First-principles data

MnPt4Cu4 (space group I4/mmm) / r2SCAN / site moments (Mn): 3.90 μB / site moments (Pt): 0.11 μB / site moments (Cu): 0.05 μB
Sr2ScAg3Sb4 (space group P-4m2) / r2SCAN+rVV10 / interband ε2 (0.5 eV): 12 / interband ε2 (0.75 eV): 4.9 / interband ε2 (1 eV): 4.5 / interband ε2 (1.25 eV): 5.4 / interband ε2 (1.5 eV): 7.0 / interband ε2 (2 eV): 11
Zr2Ta2O9 (space group Amm2) / HSE06 / volume: 14.0 Å³/atom
distrontium stannate (Sr2SnO4) (space group P42/ncm), O(1s) photoemission peak / HSE06 / binding energy from the valence band top: 526.26 eV
MnFeGe (space group Cmcm) / PBEsol / volume: 11.7 Å³/atom
ScMn2In4 (space group I4/mmm) / HSE06 (remark: without LO-TO splitting) / top optical phonon: 208 cm-1
Ti5Zn4Al (space group P4/mmm) / r2SCAN / log moment slope with log volume: 0.79 / hydrostatic bulk modulus: 116 GPa
MgV2Se4 (space group C2/m) / HSE06 / computed least direct gap: 1.46 eV
AgGaSeS (space group I212121) / r2SCAN / rms displacement at 298 K (Ag, a): 0.205 Å / rms displacement at 298 K (Ag, b): 0.158 Å / rms displacement at 298 K (Ag, c): 0.184 Å / rms displacement at 298 K (Ga, a): 0.112 Å / rms displacement at 298 K (Ga, b): 0.111 Å / rms displacement at 298 K (Ga, c): 0.111 Å
ordered Zr0.5Ti2.5N2 (space group C2/m) / r2SCAN / bulk modulus: 212 GPa
tin ditelluride (SnTe2) (space group Pbca), (001) slab, outermost layer Te, subsurface Sn / r2SCAN+rVV10 / outer atoms move out from slab middle (Te): -0.08 Å
BaMg4Sn3 (space group P4/mmm) / r2SCAN (remark: metallic, and in good metals electrons carry most of the heat) / bulk over shear modulus: 1.34 / longitudinal sound speed: 4.44 km/s / transverse sound speed: 2.72 km/s / mean sound speed: 3.00 km/s / Debye temperature: 294 K / minimum lattice thermal conductivity: 0.59 W/(m K)
hexagonal lanthanum sesquioxide (space group P-3m1), carbon atom occupying a lanthanum lattice site (C_{La}) / HSE06 (remark: C_La can rearrange into a lower defect) / net spin moment (charge +1): 0 μB
calcium indium oxide (CaIn2O4) (space group Cmcm), mobile electrons / HSE06 with spin–orbit coupling / highest power factor over relaxation time (300 K): 2.1 ×10¹⁰ W/(m K² s) / highest power factor over relaxation time (600 K): 5.9 ×10¹⁰ W/(m K² s) / highest power factor over relaxation time (900 K): 11 ×10¹⁰ W/(m K² s)
Mg5Pd6Si (space group Cmmm) / r2SCAN / elastic constant (C11): 186 GPa / elastic constant (C12): 47.6 GPa / elastic constant (C13): 100 GPa / elastic constant (C22): 176 GPa / elastic constant (C23): 106 GPa / elastic constant (C33): 122 GPa
K3F2Br (space group Immm), +1.5% uniaxial strain along [100] / SevenNet-0 (machine-learned potential) / lowest optical phonon at the zone centre (negative if imaginary): 47.93 cm⁻¹